First-principles data

[r2SCAN meta-GGA] NbTiMg2N4 (P2/m): energy above hull = 42 meV/atom, cohesive energy = 5.61 eV/atom, states at Fermi level = 0.25 per eV per atom, unenhanced Sommerfeld coefficient = 4.72 mJ/(mol K²), density = 5.04 g/cm³
[r2SCAN meta-GGA] Pb2Li7 (P-3m1): energy above hull = 0.0 meV/atom, cohesive energy = 2.23 eV/atom, states at Fermi level = 0.22 per eV per atom, unenhanced Sommerfeld coefficient = 4.59 mJ/(mol K²), density = 4.63 g/cm³, formation energy with spin-orbit coupling = -0.398 eV/atom [experiment: Pb2Li7 (hexagonal, P321): density = 4.53 g/cm³ (helium displacement densitometer)]
[r2SCAN meta-GGA] BiPd6Sb (Pmma): energy above hull = 27 meV/atom, cohesive energy = 3.98 eV/atom, states at Fermi level = 0.51 per eV per atom, unenhanced Sommerfeld coefficient = 9.68 mJ/(mol K²), density = 12.02 g/cm³, formation energy with spin-orbit coupling = -0.273 eV/atom
[r2SCAN meta-GGA] AlZnPd (I4mm): energy above hull = 68 meV/atom, cohesive energy = 3.61 eV/atom, states at Fermi level = 0.27 per eV per atom, unenhanced Sommerfeld coefficient = 1.92 mJ/(mol K²), density = 7.75 g/cm³
[r2SCAN meta-GGA] Y2ScAlO6 (P21/c): vibrational entropy (50 K) = 7 J/(mol K), vibrational entropy (100 K) = 33 J/(mol K), vibrational entropy (200 K) = 104 J/(mol K), vibrational entropy (298 K) = 171 J/(mol K), vibrational entropy (600 K) = 320 J/(mol K), vibrational entropy (1000 K) = 441 J/(mol K)
[PBEsol+DMFT] Co2KSe2 (I4/mmm): electronic heat capacity coefficient γ = 38.945 mJ/(mol K²)
[self-consistent phonons (a learned potential corrected by r2SCAN+U, on DFT's structure as the potential relaxed it when warm)] Fe3MnO4 (P-1), temperature: 300: vibrational free energy at 300 K by SCPH in a potential corrected to r2SCAN+U = 18.7 meV per atom, vibrational entropy at 300 K by SCPH in a potential corrected to r2SCAN+U = 183.2 J/(mol K), anharmonicity σ, without zero-point motion, at 300 K by SCPH in a potential corrected to r2SCAN+U = 0.34
[r2SCAN meta-GGA] Mo13W2 (P-1): energy above hull = 4 meV/atom, cohesive energy = 5.94 eV/atom, states at Fermi level = 0.52 per eV per atom, unenhanced Sommerfeld coefficient = 18.6 mJ/(mol K²), density = 11.4 g/cm³, formation energy with spin-orbit coupling = 0.005 eV/atom